elpasolite Cs₂KAlF₆ | r2SCAN with spin–orbit coupling | split-off energy Δ_so 0.032 eV | VB spin splitting 0.00 meV | spin-splitting parameter α of the valence band 0.00 eV Å | conduction band spin-splitting energy 0.00 meV | conduction-band spin-splitting coefficient α 0.00 eV Å
Li2HgBr4 (space group I-4) | r2SCAN with spin–orbit coupling | split-off energy Δ_so 0.43 eV | VB spin splitting 0.00 meV | conduction band spin-splitting energy 0.00 meV